Simulation summary

| crystal | symmetry | functional | result |
|---|---|---|---|
| In4As3S | I-42m | r²SCAN+rVV10 | conventional cell volume (Z = 2) 458.1 Å³ |
| Li4GdBiO6 | C2 | DFT-r2SCAN | conventional cell volume 273.8 Å³; number of atoms in the cell 24 |
| K2CuMnF6 | Cmmm | r²SCAN+U | conventional cell volume 554.0 Å³; number of formula units Z 4; volume per atom 13.85 Å³ |
| Si3Ge5 | P-43m | optB88-vdW | conventional cell volume 181.4 Å³; number of atoms in the cell 8; volume per atom 22.68 Å³ |
| LiBaCuF6 | P312 | DFT-r2SCAN | conventional cell volume 129.6 Å³; number of formula units Z 1 |
| AlTaO4 | Cmc21 | MACE-MPA-0 (machine-learned potential) | conventional cell volume 293.9 Å³; number of atoms in the cell 24 |
| AuPb2Sn2 | Ccc2 | rev-vdW-DF2 | conventional cell volume (20 atoms) 584.6 Å³ |
| Heusler MnPd2Sb | Fm-3m | DFT-PBEsol | conventional cell volume (Z = 4) 258.1 Å³ |
| TiRhCoAl | P4mm | MACE-MPA-0 (machine-learned potential) | conventional cell volume (4 atoms) 53.52 Å³ |
| ScCo2Sn | Fm-3m | DFT-r2SCAN | conventional cell volume (16 atoms) 236.7 Å³ |
| AuRhF5 | C2/c | DFT-r2SCAN | conventional cell volume (Z = 4) 421.7 Å³ |
| strontium zinc oxide (SrZnO2) | R-3m | DFT-r2SCAN | conventional cell volume (hexagonal axes, 12 atoms) 225.0 Å³; volume per atom 18.75 Å³ |
| SnSi2 | I4/mmm | PET-OMat-S (machine-learned potential) | conventional cell volume 118.7 Å³; number of atoms in the cell 6; volume per atom 19.78 Å³ |
| alpha-gallium oxide | - | GFN1-xTB (tight binding) | conventional cell volume (hexagonal axes, 30 atoms) 312.6 Å³ |
| Na2LiTl3Cu2In2S10 | C2 | DFT-r2SCAN | conventional cell volume (40 atoms) 969.2 Å³ |
| CrNbRuSe6 | Cm | r²SCAN+rVV10 | conventional cell volume 364.0 Å³; number of atoms in the cell 18; volume per atom 20.22 Å³ |
| orthorhombic perovskite calcium hafnium sulfide | - | r²SCAN+rVV10 | conventional cell volume 432.0 Å³; number of atoms in the cell 20 |
| Mg5CdS6 | P3m1 | r²SCANh | conventional cell volume 276.7 Å³; number of atoms in the cell 12 |
| Sc4InGaN6 | Pm | DFT-r2SCAN | conventional cell volume (12 atoms) 135.4 Å³ |
| LiZrPdGa | F-43m | PET-OMAD-S (machine-learned potential) | conventional cell volume (16 atoms) 247.0 Å³; volume per atom 15.43 Å³ |
| AlGeAsO6 | Pmn21 | DFT-r2SCAN | conventional cell volume (18 atoms) 165.2 Å³ |
| NaNiMnO4 | P-1 | r²SCAN+rVV10 | conventional cell volume 153.7 Å³; number of atoms in the cell 14 |
| LaPt4Ag | F-43m | PET-OMat-S (machine-learned potential) | conventional cell volume (24 atoms) 453.1 Å³ |
| CsLiCdS2 | P3m1 | PET-MAD-S 1.6 (machine-learned potential) | conventional cell volume 130.7 Å³; number of atoms in the cell 5 |
| RbPdNpSe3 | P21/m | r²SCAN+rVV10 | conventional cell volume (Z = 2) 347.9 Å³ |
| Na2MgCl4 | Cmmm | DFT-r2SCAN | conventional cell volume 336.6 Å³; number of atoms in the cell 14; volume per atom 24.04 Å³ |
| Rb2MnF5 | P4/mmm | DFT-PBEsol | conventional cell volume (8 atoms) 149.1 Å³ |
| MoCuNi2 | Pmm2 | DFT-r2SCAN | conventional cell volume (4 atoms) 48.00 Å³ |
| rock-salt BaO | Fm-3m | BLYP | conventional cell volume 182.8 Å³; number of formula units Z 4 |
| Al4Te4BrClI2 | P1 | rVV10 | conventional cell volume 421.3 Å³; number of formula units Z 1 |
| YAu2Al | P63/mmc | DFT-r2SCAN | conventional cell volume 160.5 Å³; number of atoms in the cell 8 |
| aluminum sulfide (Al2S3) | I41md | SevenNet-0 (machine-learned potential) | conventional cell volume 495.3 Å³; number of formula units Z 4 |